When Al1 C2 Nb1 (P-6m2, hexagonal) is calculated with PBEsol, the unit cell volume (Z = 1) is 48.69 Å³ and the volume per atom is 12.17 Å³.

We ran PBEsol on Cs4PdPtNi2H12 (C2/m) and found that its unit cell volume (Z = 2) is 655.4 Å³ and its volume per atom is 16.38 Å³.

We ran r²SCAN+rVV10 on C17H14Cl2O3 (P-1, triclinic) and found that its unit cell volume (72 atoms) is 713.5 Å³.

We ran SevenNet-0 (machine-learned potential) on Al1 In1 O3 (R3c, rhombohedral) and found that its unit cell volume (hexagonal axes, 30 atoms) is 316.8 Å³ and its volume per atom is 10.56 Å³.

When Cu1 Ge1 Li1 S4 Zn1 (I-4, tetragonal) is calculated with HSE06+D3, the unit cell volume (16 atoms) is 294.4 Å³.

We ran PBE on Ge1 Ni4 Si3 (R3, rhombohedral) and found that its unit cell volume (hexagonal axes) is 287.3 Å³, its number of formula units Z is 3 and its volume per atom is 11.97 Å³.

We ran r²SCAN on Ta6 Ti2 V1 (C2/m, monoclinic) and found that its unit cell volume (18 atoms) is 314.6 Å³ and its volume per atom is 17.48 Å³.

When pyrite-type OsS2 is calculated with PBE, the unit cell volume (Z = 4) is 181.6 Å³ and the volume per atom is 15.13 Å³.

We ran r²SCANh on chalcopyrite AgGaSe2 and found that its unit cell volume (16 atoms) is 396.8 Å³.

We ran PBEsol on tetragonal Ruddlesden-Popper Sr3Hf2O7 and found that its unit cell volume (24 atoms) is 346.9 Å³.

We ran r²SCAN+rVV10 on Ti2PtNiAl2 (P-6m2) and found that its unit cell volume (Z = 1) is 86.75 Å³.

We ran r²SCAN on Ba3 Mg4 Sn4 (Immm, orthorhombic) and found that its unit cell volume (22 atoms) is 676.5 Å³.

We ran r²SCAN on Ag1 Au1 Se1 (C2/m, monoclinic) and found that its unit cell volume is 2128 Å³ and its number of formula units Z is 32.

When Ag2 F5 Zn1 (Cmcm, orthorhombic) is calculated with SevenNet-l3i5 (machine-learned potential), the unit cell volume is 524.0 Å³ and the number of atoms in the cell is 32.

When inverse perovskite Ba3PbO (Pm-3m, cubic) is calculated with PBE, the unit cell volume is 175.1 Å³ and the number of atoms in the cell is 5.

When WReO6 (P4/mmm) is calculated with PBE, the unit cell volume (8 atoms) is 111.0 Å³.